DFT results

| compound | symmetry | theory | result |
|---|---|---|---|
| Nb2PtSe2S4 | C2/m | r2SCAN+rVV10 | elastic constant (C11) 42.2 GPa; elastic constant (C12) 11.9 GPa; elastic constant (C13) 16.6 GPa; elastic constant (C22) 170 GPa; elastic constant (C23) 31.0 GPa; elastic constant (C33) 167 GPa |
| InNb2Pd9 | P4/mmm | r2SCAN | elastic constant (C11) 270 GPa; elastic constant (C12) 155 GPa; elastic constant (C13) 150 GPa; elastic constant (C33) 256 GPa; elastic constant (C44) 82.9 GPa; elastic constant (C66) 101 GPa |
| Al3La2Ni7 | P2/m | r2SCAN | elastic constant (C11) 184 GPa; elastic constant (C12) 103 GPa; elastic constant (C13) 78.1 GPa; elastic constant (C22) 216 GPa; elastic constant (C23) 90.9 GPa; elastic constant (C33) 197 GPa |
| CoPd4Pt5 | P4/mmm | r2SCAN | elastic constant (C11) 375 GPa; elastic constant (C12) 128 GPa; elastic constant (C13) 182 GPa; elastic constant (C33) 286 GPa; elastic constant (C44) 78.1 GPa; elastic constant (C66) 39.3 GPa |
| Ni2Si4Y3 | C2/m | r2SCAN | elastic constant (C44) 68.5 GPa; elastic constant (C55) 73.8 GPa; elastic constant (C66) 67.4 GPa; elastic constant (C15) -20.0 GPa; elastic constant (C25) -9.6 GPa; elastic constant (C35) -24.6 GPa |
| Ge2RhZr2 | C2/m | r2SCAN | elastic constant (C44) 90.9 GPa; elastic constant (C55) 79.5 GPa; elastic constant (C66) 83.8 GPa; elastic constant (C15) 5.0 GPa; elastic constant (C25) 9.3 GPa; elastic constant (C35) 4.6 GPa |
| Cu2LaNi2 | I4/mmm | r2SCAN | elastic constant (C11) 143 GPa; elastic constant (C12) 63.8 GPa; elastic constant (C13) 103 GPa; elastic constant (C33) 163 GPa; elastic constant (C44) 32.0 GPa; elastic constant (C66) 26.9 GPa |
| Rb2Be(SO4)2·2H2O | P21/c | r2SCAN | elastic constant (C44) 9.7 GPa; elastic constant (C55) 10.2 GPa; elastic constant (C66) 13.1 GPa; elastic constant (C15) 0.5 GPa; elastic constant (C25) 0.0 GPa; elastic constant (C35) -5.7 GPa |